Calculated properties

According to r2SCAN, wurtzite MgTe has a temperature coefficient of the valence band edge at 300 K (fixed lattice) of 0.46 meV/K, a fixed-lattice zero-point renormalisation of the valence band edge of 67 meV and a VB edge energy shift ΔE$_v$ at 300 K excluding lattice expansion of 173 meV. At the r2SCAN level, AlSb (F$\bar{4}$3m) shows a temperature coefficient of the valence band edge at 300 K (fixed lattice) of 0.19 meV/K, a fixed-lattice zero-point renormalisation of the valence band edge of 27 meV and a VB edge energy shift ΔE$_v$ at 300 K excluding lattice expansion of 69 meV. According to r2SCAN, Rb$_4$AuICl$_2$ (P2/m) has a temperature coefficient of the valence band edge at 300 K (fixed lattice) of 1.21 meV/K, a fixed-lattice zero-point renormalisation of the valence band edge of 151 meV and a VB edge energy shift ΔE$_v$ at 300 K excluding lattice expansion of 446 meV.